DFT results

## Ba2Eu(AsO4)2 (space group R-3m, #166)
DFT (r2SCAN) results
Eu NQCC (absolute value): 460 MHz
position of the highest-frequency peak in the europium NQR spectrum: 138 MHz
Vzz at the As nucleus: -2.13 ×10²¹ V/m²
η of the EFG at As: 0.00
As NQCC (absolute value): 16.0 MHz
position of the highest-frequency peak in the arsenic NQR spectrum: 8.00 MHz

## ZrTiB4 (space group Immm, #71)
DFT (r2SCAN) results
Ti NQCC (absolute value): 15.7 MHz
position of the highest-frequency peak in the titanium NQR spectrum: 3.36 MHz
Vzz at the B nucleus: 0.32 ×10²¹ V/m²
η of the EFG at B: 0.35
B NQCC (absolute value): 0.312 MHz
position of the highest-frequency peak in the boron NQR spectrum: 0.159 MHz

## MgNiO2 (space group P4/mmm, #123)
r²SCAN+U results
Ni NQCC (absolute value): 1.79 MHz
position of the highest-frequency peak in the nickel NQR spectrum: 0.894 MHz

## NaClO4 (space group Pnma)
DFT (r2SCAN) results
Cl NQCC (absolute value): 0.807 MHz
position of the highest-frequency peak in the chlorine NQR spectrum: 0.404 MHz